- Mg2AgZn2Hg (C2/m): HISS volume of the unit cell 222.2 Å³, number of atoms in the cell 12
- SnBi2K2Se6 (P-31m): r2SCAN+rVV10 volume of the unit cell (Z = 1) 338.1 Å³, volume per atom 30.74 Å³
- ZnAuMo (P4mm): AM05 volume of the unit cell 90.78 Å³, number of atoms in the cell 6
- germanium(IV) sulfide (I-42d): SevenNet-0 (machine-learned potential) volume of the unit cell 300.9 Å³, number of formula units Z 4
- ReHfS2Te2 (P3m1): rVV10 volume of the unit cell (Z = 1) 146.4 Å³
- NaCdCl3 (R-3): r2SCAN+rVV10 volume of the unit cell (hexagonal axes) 725.7 Å³, number of formula units Z 6, volume per atom 24.19 Å³
- Pt2PdRuLa6 (R3): r2SCAN volume of the unit cell (hexagonal axes) 921.0 Å³, number of formula units Z 3, volume per atom 30.70 Å³
- BiKF4 (P4/mmm): SCAN volume of the unit cell (Z = 1) 97.33 Å³
- SrMgPd2 (R-3m): PBEsol volume of the unit cell (hexagonal axes, Z = 3) 270.8 Å³
- Zn16PoO15 (Cm): B3LYP volume of the unit cell (Z = 2) 837.8 Å³, volume per atom 13.09 Å³
- V2TiC2 (R-3m): TM volume of the unit cell (hexagonal axes, Z = 3) 157.6 Å³
- FeV2Si (Ama2): r2SCAN volume of the unit cell (Z = 4) 192.8 Å³
- ZnAuTi2 (I4/mmm): r2SCAN volume of the unit cell (8 atoms) 129.0 Å³, volume per atom 16.12 Å³
- TiNbMoGa (P4mm): r2SCAN+rVV10 volume of the unit cell (4 atoms) 64.47 Å³, volume per atom 16.12 Å³
- La4AsTe3 (Cmmm): r2SCAN volume of the unit cell (Z = 2) 530.8 Å³
- AgSb2Te4 (R3m): r2SCAN+D4 volume of the unit cell (hexagonal axes, Z = 3) 619.5 Å³, volume per atom 29.50 Å³
- Co3Ni2 (P-3m1): EAM (force field) volume of the unit cell 110.7 Å³, number of atoms in the cell 10, volume per atom 11.07 Å³
- RhIrCa (Imma): MS-B86bl volume of the unit cell 213.5 Å³, number of atoms in the cell 12
- ordered Mg0.2Cd0.8O (R3m): MACE-MPA-0 (machine-learned potential) volume of the unit cell (hexagonal axes) 481.6 Å³, number of atoms in the cell 30
- IrLaP (I41md): optB88-vdW volume of the unit cell 252.0 Å³, number of formula units Z 4
- MnPCl8 (I-4): PBE volume of the unit cell 1347 Å³, number of atoms in the cell 20, volume per atom 67.36 Å³
- TiNbMn4 (P-3m1): HSE03 volume of the unit cell (12 atoms) 149.0 Å³
- BaSrCa2O4 (P4/mmm): r2SCAN+D3(BJ)-ATM volume of the unit cell (8 atoms) 133.7 Å³
- AlSr3LiSb2Se2 (P21/c): r2SCAN+rVV10 volume of the unit cell 1042 Å³, number of formula units Z 4, volume per atom 28.94 Å³
- Zn2Mg4S4TeSe (Cm): HSE06 volume of the unit cell (Z = 2) 572.2 Å³, volume per atom 23.84 Å³
- Cd2CuTeO6 (C2/m): r2SCAN volume of the unit cell 240.4 Å³, number of atoms in the cell 20
- neighborite (sodium magnesium fluoride): B3LYP volume of the unit cell 228.6 Å³, number of atoms in the cell 20
- Bi2LaLi (P4/nmm): PBE volume of the unit cell (Z = 2) 228.9 Å³
- TaTlS3 (Pnma): OFR2 volume of the unit cell (20 atoms) 457.8 Å³
- In2Cd3O6 (R3m): r2SCAN volume of the unit cell (hexagonal axes, 33 atoms) 493.8 Å³
- La4B2O2N3 (Cm): SevenNet-l3i5 (machine-learned potential) volume of the unit cell (Z = 2) 325.0 Å³
- GaIn3NAs3 (P3m1): PET-OMat-S (machine-learned potential) volume of the unit cell 196.6 Å³, number of formula units Z 1